Simulation summary

Crystal  Space group  Method  Conventional cell volume (hexagonal axes) [Å³]  Number of atoms in the cell
SnCdSSe  R3m  PBEsol  275.4  12